{"formula": "BaTe (100) [Fm-3m]/SrWO4 (001) [I4_1/a] stack", "xc": "r2SCAN+rVV10 with HSE06 band edges", "valence offset (film less substrate) [eV]": 3.92, "conduction offset (film less substrate) [eV]": 0.0164}
{"formula": "P-3m1 MgO2H2(0001) on P63/mmc GaSe(0001)", "xc": "r2SCAN+rVV10 with HSE06 band edges", "valence offset (film less substrate) [eV]": -0.328, "conduction offset (film less substrate) [eV]": 4.42}
{"formula": "PbS (100) [Fm-3m]/SrTiO3 (100) [Pm-3m] stack", "xc": "r2SCAN+rVV10 with HSE06 band edges", "valence offset (film less substrate) [eV]": 2.46}
{"formula": "InGaP2 (100) [P-4m2] [zincblende (110)]/Mg2Ge (111) [Fm-3m] stack", "xc": "r2SCAN+rVV10 with HSE06 band edges", "valence offset (film less substrate) [eV]": -0.58, "conduction offset (film less substrate) [eV]": 0.78}
{"formula": "AgInSe2 (110) [I-42d]/CuI (110) [F-43m] stack", "xc": "r2SCAN+rVV10 with HSE06 band edges", "remark": "not checked against measurements", "valence offset (film less substrate) [eV]": -0.28, "conduction offset (film less substrate) [eV]": -1.96}
{"formula": "TlAlF4 (001) [P4/mmm]/CaWO4 (001) [I4_1/a] stack", "xc": "r2SCAN+rVV10 with HSE06 band edges", "valence offset (film less substrate) [eV]": 1.45, "conduction offset (film less substrate) [eV]": 1.13}
{"formula": "CdBr2 (0001) [P6_3mc] [4H polytype]/HfO2 (111) [Fm-3m] stack", "xc": "r2SCAN+rVV10 with HSE06 band edges", "valence offset (film less substrate) [eV]": -0.126, "conduction offset (film less substrate) [eV]": -1.67}
{"formula": "SrCeN2 (10-14) [R-3m]/AlN (11-20) [P6_3mc] stack", "xc": "r2SCAN+rVV10 with HSE06 band edges", "valence offset (film less substrate) [eV]": 0.104, "conduction offset (film less substrate) [eV]": -3.57}
{"formula": "AlF3 (01-12) [R-3c]/BaTe (100) [Fm-3m] stack", "xc": "r2SCAN+rVV10 with HSE06 band edges", "valence offset (film less substrate) [eV]": -7.25, "conduction offset (film less substrate) [eV]": 1.45}
{"formula": "SiGe (110) [F-43m]/AlInP2 (100) [P-4m2] [zincblende (110)] stack, lattice match 3", "xc": "HSE06", "remark": "this method missed its lab check", "valence offset (film less substrate) [eV]": 0.93, "conduction offset (film less substrate) [eV]": -0.23}
{"formula": "I-42d CdSnP2(110) on P-4m2 InGaAs2(100) [zincblende (110)]", "xc": "r2SCAN+rVV10", "remark": "not checked against measurements", "valence offset (film less substrate) [eV]": -0.39, "conduction offset (film less substrate) [eV]": 0.21}
{"formula": "ZnSnAs2 (100) [I-42d]/CuBr (100) [F-43m] stack, lattice match 2", "xc": "r2SCAN+rVV10", "remark": "not checked against measurements", "valence offset (film less substrate) [eV]": 0.34, "conduction offset (film less substrate) [eV]": -0.26}
{"formula": "CuGaTe2 (103) [I-42d]/AgInSe2 (103) [I-42d] stack, lattice match 2", "xc": "r2SCAN+rVV10 with dielectric-dependent hybrid r2SCAN band edges", "remark": "not checked against measurements", "valence offset (film less substrate) [eV]": 0.86, "conduction offset (film less substrate) [eV]": 0.95}
{"formula": "BN (0001) [P6_3/mmc]/ScAlO3 (110) [Pnma] stack", "xc": "r2SCAN+rVV10 with HSE06 band edges", "valence offset (film less substrate) [eV]": 0.277, "conduction offset (film less substrate) [eV]": -0.742}
{"formula": "InSb (110) [F-43m]/Al2O3 (01-12) [R-3c] stack, lattice match 2", "xc": "r2SCAN+rVV10 with HSE06 band edges", "valence offset (film less substrate) [eV]": 3.84, "conduction offset (film less substrate) [eV]": -4.27}
{"formula": "NaScO2 (10-11) [R-3m]/YCuS2 (100) [Pnma] stack, lattice match 2", "xc": "r2SCAN+rVV10 with HSE06 band edges", "valence offset (film less substrate) [eV]": -1.93, "conduction offset (film less substrate) [eV]": 1.20}
{"formula": "R-3m CuInO2(01-12) on P63mc InN(10-10)", "xc": "r2SCAN+rVV10 with HSE06 band edges", "valence offset (film less substrate) [eV]": 0.328, "conduction offset (film less substrate) [eV]": 1.33}
{"formula": "P63/mmc BaAgP(10-10) on F-43m InP(110)", "xc": "r2SCAN+rVV10 with HSE06 band edges", "valence offset (film less substrate) [eV]": 1.24, "conduction offset (film less substrate) [eV]": 0.59}
{"formula": "Fdd2 Sr3P4(010) on F-43m ZnS(110)", "xc": "r2SCAN+rVV10 with HSE06 band edges", "valence offset (film less substrate) [eV]": 1.87, "conduction offset (film less substrate) [eV]": -0.03}
{"formula": "P-3m1 Pr2O3(0001) on P63mc ZnS(0001)A [4H polytype]", "xc": "r2SCAN+rVV10 with HSE06 band edges", "remark": "4f levels left out", "valence offset (film less substrate) [eV]": -1.52, "conduction offset (film less substrate) [eV]": 0.23}
{"formula": "BP (111)B [F-43m]/MoS2 (0001) [R3m] stack", "xc": "r2SCAN+rVV10 with HSE06 band edges", "valence offset (film less substrate) [eV]": -0.45, "conduction offset (film less substrate) [eV]": 0.09}
{"formula": "ZrGeO4 (001) [I4_1/a]/GeAsSe (001) [Pnna] stack", "xc": "r2SCAN+rVV10 with HSE06 band edges", "valence offset (film less substrate) [eV]": -2.05, "conduction offset (film less substrate) [eV]": 1.50}
{"formula": "Y2MoO6 (100) [C2/c]/NaErS2 (10-14) [R-3m] stack", "xc": "r2SCAN+rVV10 with HSE06 band edges", "remark": "4f levels left out", "valence offset (film less substrate) [eV]": -1.47, "conduction offset (film less substrate) [eV]": -1.28}
{"formula": "K3AuO (110) [Pm-3m]/Au2O3 (010) [Fdd2] stack", "xc": "r2SCAN+rVV10 with HSE06 band edges", "valence offset (film less substrate) [eV]": 0.40, "conduction offset (film less substrate) [eV]": -0.69}
{"formula": "F-43m InAs(111)A on R-3m GeSb2Te4(0001)", "xc": "r2SCAN+rVV10 with HSE06 band edges", "valence offset (film less substrate) [eV]": 0.240}
{"formula": "Fm-3m LiF(100) on P213 ZrOS(110)", "xc": "r2SCAN+rVV10 with HSE06 band edges", "valence offset (film less substrate) [eV]": -4.06, "conduction offset (film less substrate) [eV]": 4.31}
{"formula": "Pbcm PbO(100) on F-43m CdSe(110)", "xc": "r2SCAN+rVV10 with HSE06 band edges", "valence offset (film less substrate) [eV]": 0.49, "conduction offset (film less substrate) [eV]": 2.00}
{"formula": "RbI (100) [Fm-3m]/Ca3BN3 (110) [P4/mmm] stack", "xc": "r2SCAN+rVV10 with HSE06 band edges", "valence offset (film less substrate) [eV]": -3.28, "conduction offset (film less substrate) [eV]": 0.0321}
{"formula": "Pnnm CaCl2(010) on Pnma SrY2O4(001)", "xc": "r2SCAN+rVV10 with HSE06 band edges", "valence offset (film less substrate) [eV]": -0.808, "conduction offset (film less substrate) [eV]": 0.936}
{"formula": "NaI (100) [Fm-3m]/Ca4Sb2O (001) [I4/mmm] stack", "xc": "r2SCAN+rVV10 with HSE06 band edges", "valence offset (film less substrate) [eV]": -2.16, "conduction offset (film less substrate) [eV]": 0.942}
{"formula": "Immm LiC(011) on Fm-3m BaF2(110), fit 2", "xc": "r2SCAN+rVV10 with HSE06 band edges", "valence offset (film less substrate) [eV]": 3.24, "conduction offset (film less substrate) [eV]": -0.949}
{"formula": "CaO (100) [Fm-3m]/SrO2 (001) [I4/mmm] stack, lattice match 2", "xc": "r2SCAN+rVV10 with HSE06 band edges", "valence offset (film less substrate) [eV]": 0.308, "conduction offset (film less substrate) [eV]": 0.916}